DFT results

Formula & Space group & Case & Method & Remark & Highest Γ-point phonon frequency [1/cm] \\
\hline
η-carbide-type Ti$_3$Cu$_3$O & - & - & r²SCAN & without LO-TO splitting & 509 \\
SrRhGe$_3$ & I4mm, tetragonal & - & GGA-PBEsol & without LO-TO splitting & 247 \\
VCrB$_2$ & Amm2, orthorhombic & - & PET-MAD-S 1.6 (machine-learned potential) & without LO-TO splitting & 784 \\
AgInSn$_2$ & P4/mmm, tetragonal & +2.25% shear strain between [100] and [001] & HSE & without LO-TO splitting & 105 \\